With DFT (r2SCAN), we obtain for Ca<sub>3</sub>Ta<sub>2</sub>O<sub>8</sub> in No. 15 an α<sub>a</sub> (300 K) of -29.0 ×10⁻⁶ K⁻¹, a linear thermal expansion coefficient α<sub>b</sub> at 300 K of 13.1 ×10⁻⁶ K⁻¹ and a linear thermal expansion coefficient along the c axis at 300 K of 36.0 ×10⁻⁶ K⁻¹.